Zr3Pt (Pm-3n)
functional: SevenNet-0 (machine-learned potential)
bulk modulus: 122 GPa

Ni2Cu3Al3 (P-1)
functional: r²SCAN
g(E_F): 0.31 per eV per atom

Na4LiPa3S8 (R-3m)
functional: r²SCAN
g(E_F): 0.39 per eV per atom

MnRh4Al3 (Pmmm)
functional: r²SCAN
small-sphere absorption in water over the 400–700 nm range: 15 μm²/μm³
small-sphere absorption in water over the 700–1350 nm range: 5.7 μm²/μm³

C18H17BrO2S (P-1)
functional: r²SCAN
r2SCAN band gap before spin-orbit correction: 3.79 eV

Fe3Si (triiron silicide) (Fm-3m)
functional: rev-vdW-DF2
ΔH_f: -0.3 eV/atom
experiment: formation enthalpy -93.8 kJ/mol (298 K)

MgAg6Al (P4/mmm)
functional: rev-vdW-DF2
ΔH_f: -0.1 eV/atom

Mg6W3O14N (Cm), dopants close together
functional: PET-OMat-S (machine-learned potential)
energy of the pair relative to the two isolated defects: -2.180 eV

Sr2Bi3 (Pnna), holes
functional: r²SCAN + SOC
remark: The undoped crystal's own electrons and holes change the coefficient by 10 μV/K or more up to 10²¹ per cm³ at 300 K, up to 10²¹ at 600 K and up to 10²¹ at 900 K, and the second set's often at heavier doping and lower temperature too. Those values, of which some even have their sign reversed, hang on the overlap, and on giving electrons and holes the same relaxation time. r2SCAN can close a real gap. HSE06 gives these bands no gap
thermopower at 600 K for a doping level of 1e+18 cm⁻³: -14 uV/K
thermopower at 600 K for a doping level of 1e+19 cm⁻³: -14 uV/K
thermopower at 600 K for a doping level of 1e+20 cm⁻³: -14 uV/K
thermopower at 600 K for a doping level of 1e+21 cm⁻³: -13 uV/K

Ru7B3(0001) [P6_3mc] contact on AgScSe2(0001) [P-3m1], coincidence cell 3
functional: r²SCAN+rVV10 with HSE06 band edges
remark: this method failed a lab check: a barrier's change between two metals on one substrate
n-type SBH: 0.560 eV
p-type SBH: 0.791 eV

Cr3AsN (I4/mcm)
functional: r²SCAN + SOC
MAE per unit volume: -0.60 MJ/m³
E_MAE: -0.074 meV per magnetic atom
magnetic polarization J (spin only): 0.20 T

Pd13Bi3 (Amm2)
functional: r²SCAN
ΔH_f: -0.2 eV/atom

MgSb2O6(101) [P4_2/mnm] covered by Rh(111) [Fm-3m]
functional: r²SCAN+rVV10
remark: this method failed a lab check: work of separation
work of separation: 1.28 J m⁻²

P4/nmm ZrSiS(001) on I-4 ZnGa2Se4(001)
functional: r²SCAN+rVV10
remark: this method failed a lab check: work of separation
work of separation: 0.47 J m⁻²

Ca3SeS2 (10-10) surface (P-3m1), half a plane of CaSe termination above CaS
functional: r²SCAN
calculated E_g(surface): 2.40 eV

FeCo(110) [Pm-3m] contact on CaF2(110) [Fm-3m]
functional: r²SCAN+rVV10 with HSE06 band edges
remark: this method failed a lab check: a barrier's change between two metals on one substrate
n-type SBH: 3.36 eV
p-type SBH: 6.13 eV

CuLa metallic glass (atomic ratio Cu:La = 51:49)
functional: r²SCAN
remark: a learned potential made the glass; this method failed its lab check
total thermal conductivity at 100 K: 2.00 W/(m K)
total thermal conductivity at 150 K: 2.89 W/(m K)
total thermal conductivity at 200 K: 3.77 W/(m K)
total thermal conductivity at 250 K: 4.64 W/(m K)
total thermal conductivity at 400 K: 7.24 W/(m K)
total thermal conductivity at 500 K: 8.96 W/(m K)

Cu3SiTe4 (I-42m), (001) surface
functional: r²SCAN
vacuum work function: 5.1 eV

C36H32O4 (P-1), at 1 GPa
functional: PBEsol0
calculated minimum direct band gap: 4.910 eV

La5Ru19P12 (P-62m)
functional: r²SCAN
volume per atom: 15 Å^3/atom

SmAu2Si2 (I4/mmm)
functional: r²SCAN
phonon energy at which the cumulative resistivity at 77 K reaches 50% of its total: 8.7 meV

Ga6PSb5 (Pmm2), Cd_Ga center (site 3 of 4), site fraction 1/24
functional: HSE06
calculated largest E_g near the Fermi energy: 0.390 eV
calculated ε(lowest unoccupied) − ε(highest occupied): 0.000 eV

Mg3In (R-3m)
functional: r²SCAN
small-sphere absorption in water over the 400–700 nm range: 6.3 μm²/μm³
small-sphere absorption in water over the 700–1350 nm range: 1.8 μm²/μm³

LaCoNiAs2 (P4/nmm)
functional: r²SCAN
average La Bader charge: 1.55 e
average Co Bader charge: -0.03 e
average Ni Bader charge: -0.17 e
average As Bader charge: -0.67 e